formula; symmetry; functional; remark; result
Co2ZnGa; I4/mmm; r2SCAN meta-GGA; -; "cell volume (8 atoms) 94.16 Å³; volume per atom 11.77 Å³"
orthorhombic LaMnGe2; No. 63; r2SCAN meta-GGA; -; cell volume (Z = 4) 339.5 Å³
trigonal Cu2RhPt; No. 156; MACE-MPA-0 (machine-learned potential); -; "cell volume (8 atoms) 109.8 Å³; volume per atom 13.72 Å³"
In3GaSe4; Cmcm; DFT-LDA; -; "cell volume 802.6 Å³; number of atoms in the cell 32; volume per atom 25.08 Å³"
Ba2Hf2O5S; Pmmm; MACE-MPA-0 (machine-learned potential); -; cell volume (Z = 1) 167.5 Å³
orthorhombic ScInZr2B4; No. 65; MACE-MPA-0 (machine-learned potential); -; cell volume (16 atoms) 234.9 Å³
Sr4VOsO8; Cmmm; PBE+U; -; "cell volume (28 atoms) 390.9 Å³; volume per atom 13.96 Å³"
cubic Tm3Pd8Sb4; No. 225; r2SCAN meta-GGA; -; cell volume (Z = 8) 2249 Å³
tetragonal Mg3Sc4Al; No. 123; DFT (PBEsol); -; cell volume (Z = 1) 172.6 Å³
hexagonal YGa2; No. 191; PET-MAD-S 1.6 (machine-learned potential); -; "cell volume 62.06 Å³; number of atoms in the cell 3"
trigonal In2AlAs3; No. 156; DFT (PBEsol); -; "cell volume 157.6 Å³; number of formula units Z 1"
monoclinic Cs3KAu2As2; No. 6; optB88-vdW; -; "cell volume 287.5 Å³; number of atoms in the cell 8"
Gd3InO; Pm-3m; r2SCAN meta-GGA; -; cell volume (5 atoms) 113.9 Å³
orthorhombic Al3P2As; No. 31; GFN1-xTB (tight binding); -; "cell volume 257.5 Å³; number of formula units Z 2"
orthorhombic Zr3PbO; No. 63; r2SCAN meta-GGA; -; cell volume (Z = 4) 373.2 Å³
trigonal LiCrOS; No. 156; DFT (PBEsol); not the ground state; "cell volume 47.76 Å³; number of formula units Z 1"
hcp Cd; No. 194; PET-MAD-S 1.6 (machine-learned potential); doubtful: it relaxed to a cell whose proportions differ from the given one's by over 8%; "cell volume (2 atoms) 44.54 Å³; volume per atom 22.27 Å³"
orthorhombic InS; No. 63; HSE06 hybrid DFT; -; "cell volume 179.1 Å³; number of formula units Z 4"
L12 Ni3Ga; -; DFT (PBEsol); -; "cell volume (4 atoms) 43.96 Å³; volume per atom 10.99 Å³"
orthorhombic AlB3P4; No. 25; r2SCAN+D3(BJ); -; cell volume (8 atoms) 143.5 Å³
Cs2SrPbF6; Pc; r2SCAN meta-GGA; -; "cell volume 435.4 Å³; number of formula units Z 2"
monoclinic CaAl2O4; No. 4; r2SCAN+rVV10; -; "cell volume 352.5 Å³; number of formula units Z 4"
K2InBiI6; R3; r2SCAN meta-GGA; -; "cell volume (hexagonal axes) 1422 Å³; number of formula units Z 3"
Y2NiGe2; C2/m; PET-OMat-S (machine-learned potential); -; "cell volume 398.9 Å³; number of formula units Z 4"